Simulation summary

Formula	Symmetry	Functional	Mean distance from Ge to its nearest neighbour [Å]	Mean distance from Sn to its nearest neighbour [Å]
Sn5GeSi3C3	Cm	r2SCAN	2.016	2.265